{"compound": "K2LiTiCl6", "space_group": "P-3m1", "method": "hybrid DFT (HSE06)", "remark": "another spin order may be lower", "total magnetic moment [μB per formula unit]": 1.0}
{"compound": "double perovskite Ba2CoO6W", "method": "PW91", "remark": "other calculations of this phase find no net moment", "total magnetic moment [μB per formula unit]": 3.0}
{"compound": "Ta2ReAl3", "space_group": "P63/mmc", "method": "DFT (r2SCAN)", "total magnetic moment [μB per formula unit]": 0.00}
{"compound": "AgCsTe3Zr", "space_group": "Cmcm, no. 63", "method": "r2SCAN+rVV10", "total magnetic moment [μB per formula unit]": 0.00}
{"compound": "Mo3Te3S", "space_group": "R-3", "method": "r2SCAN+D4", "total magnetic moment [μB per formula unit]": 0.00}
{"compound": "FeLi3Mn4O8", "space_group": "P-1, no. 2", "method": "DFT (r2SCAN)", "remark": "another spin order may be lower", "total magnetic moment [μB per formula unit]": 3.58}
{"compound": "CsCuCl3", "space_group": "P212121", "method": "r2SCAN+rVV10", "remark": "the magnetic order is undecided", "total magnetic moment [μB per formula unit]": 0.00}
{"compound": "InO5SrV", "space_group": "C2/c, no. 15", "method": "DFT (r2SCAN)", "total magnetic moment [μB per formula unit]": 0.00}
{"compound": "C2N3Si2V3", "space_group": "R3m, no. 160", "method": "N12", "remark": "another spin order may be lower", "total magnetic moment [μB per formula unit]": 0.60}
{"compound": "HNiO4Os", "space_group": "Pc, no. 7", "method": "r2SCAN+U", "total magnetic moment [μB per formula unit]": 0.00}
{"compound": "Ca4LaSbTe4", "space_group": "I4/m", "method": "DFT (r2SCAN)", "total magnetic moment [μB per formula unit]": 0.00}
{"compound": "RaAg2Tl", "space_group": "C2/m", "method": "DFT (r2SCAN)", "total magnetic moment [μB per formula unit]": 0.00}
{"compound": "thallium(I) arsenate", "space_group": "P63, no. 173", "method": "DFT (r2SCAN)", "total magnetic moment [μB per formula unit]": 0.00}
{"compound": "Mg15Se11Te4", "space_group": "P-3m1, no. 164", "method": "DFT (r2SCAN)", "total magnetic moment [μB per formula unit]": 0.00}
{"compound": "CrF6Na", "space_group": "P42/mcm, no. 132", "method": "r2SCAN+U+rVV10", "remark": "the magnetic order is undecided", "total magnetic moment [μB per formula unit]": 0.00}
{"compound": "ORuZr3", "space_group": "Cmcm, no. 63", "method": "DFT (r2SCAN)", "total magnetic moment [μB per formula unit]": 0.00}
{"compound": "CaGeNi2Sb", "space_group": "I4mm, no. 107", "method": "DFT (r2SCAN)", "total magnetic moment [μB per formula unit]": 0.00}
{"compound": "HgTe4Zn3", "space_group": "Pmn21, no. 31", "method": "DFT (r2SCAN)", "total magnetic moment [μB per formula unit]": 0.00}
{"compound": "La2ZnO4", "space_group": "Pnma", "method": "r2SCAN+rVV10", "total magnetic moment [μB per formula unit]": 0.00}
{"compound": "Fe2NiGa", "space_group": "I4/mmm", "method": "hybrid DFT (HSE06)", "total magnetic moment [μB per formula unit]": 6.18}
{"compound": "SiTe2", "space_group": "I-42d", "method": "HSE06+D3", "total magnetic moment [μB per formula unit]": 0.00}
{"compound": "GeMnNi4", "space_group": "C2/m, no. 12", "method": "r2SCAN+rVV10", "remark": "other calculations of this phase find no net moment", "total magnetic moment [μB per formula unit]": 4.71}
{"compound": "Mn2Al3Ga3", "space_group": "C222", "method": "DFT (r2SCAN)", "remark": "another spin order may be lower", "total magnetic moment [μB per formula unit]": 3.99}
{"compound": "hexagonal GST-147", "method": "r2SCAN+D4", "total magnetic moment [μB per formula unit]": 0.00}
{"compound": "FeRuP", "space_group": "P-62m", "method": "DFT (r2SCAN)", "total magnetic moment [μB per formula unit]": 0.00}
{"compound": "B6Mg3O14Zr", "space_group": "Cm, no. 8", "method": "DFT (r2SCAN)", "total magnetic moment [μB per formula unit]": 0.00}
{"compound": "BIr7Ta2", "space_group": "Cm, no. 8", "method": "DFT-PBE", "total magnetic moment [μB per formula unit]": 0.00}
{"compound": "Zr2CoAs2", "space_group": "P63/mmc", "method": "hybrid DFT (HSE06)", "remark": "other calculations of this phase find no net moment", "total magnetic moment [μB per formula unit]": 0.98}
{"compound": "FeLaO6Sr2", "space_group": "Fm-3m, no. 225", "method": "WC", "remark": "not the ground state", "total magnetic moment [μB per formula unit]": 3.0}
{"compound": "Ce2O6ZnZr", "space_group": "Fm-3m, no. 225", "method": "DFT (r2SCAN)", "remark": "another spin order may be lower", "total magnetic moment [μB per formula unit]": 2.0}
{"compound": "AlO6RuSr2", "space_group": "Fm-3m, no. 225", "method": "PBEsol+SOC", "remark": "not the ground state", "total magnetic moment [μB per formula unit]": 2.51}
{"compound": "In2Ir3S2", "space_group": "R-3m, no. 166", "method": "DFT (r2SCAN)", "total magnetic moment [μB per formula unit]": 0.00}